Simulation summary

At the r2SCAN meta-GGA level, monoclinic CaLa4Ru2 (P21/m) shows a net magnetic moment of 0.57 μB/formula unit.
According to r2SCAN+rVV10, trigonal SbSe2 (P-3m1) has a magnetic moment of 0.00 μB per formula unit.
According to DFT-LDA, tetragonal Ca2MnO4 (dicalcium manganate) (I4/mmm) (remark: not the ground state) has a net moment of 2.97 μB/formula unit.
According to r2SCAN meta-GGA, La2NiSiO6 (P-1) (remark: another spin order may be lower) has a total magnetic moment of 2.0 μB/formula unit.
According to B3LYP, cubic MnZnSc4Se8 (F-43m) (remark: another spin order may be lower) has a total spin moment of 5.00 μB per formula unit.
According to LAK, HfNi5 (F-43m) (remark: doubtful) has a total magnetic moment of 1.73 μB/formula unit.
According to r2SCAN meta-GGA, CsNaFe2O4 (C2221) has a total spin moment of 0.00 μB/formula unit.
According to r2SCAN meta-GGA, Eu2RhPd2Si3 (Amm2) has a magnetic moment of 0.00 μB/formula unit.